DFT results

| formula | symmetry | method | principal EFG component Vzz at the Na site [×10²¹ V/m²] | electric field gradient asymmetry η at the sodium nucleus | magnitude of e²qQ/h at the Na site [MHz] | highest NQR transition frequency for Na [MHz] | principal EFG component Vzz at the Tl site [×10²¹ V/m²] | electric field gradient asymmetry η at the thallium nucleus |
|---|---|---|---|---|---|---|---|---|
| rhombohedral Na₃Tl₃GeI₈ | R3̄m, No. 166 | r²SCAN+rVV10 | 0.135 | 0.60 | 0.340 | 0.180 | -5.02 | 0.58 |